Computed values

Q: What does PBEsol+U give for orthorhombic SrCuO2?
A: The electronic contribution to the dielectric constant is 6.48, the ionic contribution to the dielectric constant is 7.17, the refractive index (RI) is 2.55, the optical birefringence is 1.342, the sub-gap reflectivity R is 0.190 and the electronic part of the polarisability (αel) is 8.69 Å³ per formula unit.

Q: What does DFT (r2SCAN) give for orthorhombic MgV5Ru6 (Immm, No. 71)?
A: The plasma energy is 3.73 eV, the Fermi-surface rms average of vF is 3.09 ×10⁵ m/s, the product of resistivity and mean free path is 12.3 ×10⁻¹⁶ Ω m², the minimum plasma frequency is 3.58 eV, the ωp,max is 3.93 eV and the resistivity–mean free path product along the best axis is 11.0 ×10⁻¹⁶ Ω m².

Task: estimate the r2SCAN+U result for cubic Hg2Co2SF6 (Fd-3m, No. 227).
Answer: closest Co–F contact distance 2.07 Å and closest Hg–S contact distance 2.34 Å

Task: estimate the PET-OMat-S (machine-learned potential) result for orthorhombic WAlO4 (Cmmm, No. 65) (remark: doubtful: it relaxed to a cell whose proportions differ from the given one's by over 8%).
Answer: lowest zone-center optical phonon frequency (negative if imaginary) 158.3 cm-1

Q: What does r2SCAN+D3(BJ) give for trigonal HfSn4S3Se7 (P3m1, No. 156)?
A: The cell parameter a is 3.761 Å and the c is 30.69 Å.

Task: estimate the MS-B86bl result for AgSn2 (Fm-3m) (-1.6% biaxial strain in the (111) plane).
Answer: volume 25.3 Å³/atom

Task: estimate the r2SCAN+rVV10 result for Ge2S3 (Pnma).
Answer: bulk modulus B0 30 GPa

Q: What does DFT (r2SCAN) give for tetragonal CuMg2AlSe4 (I-42m, No. 121) (for T = 300 K)?
A: The median mean free path of heat-carrying phonons is 100 nm, the median phonon group velocity (heat-carrying modes) is 2.2 km/s and the median phonon lifetime (heat-carrying modes) is 41 ps.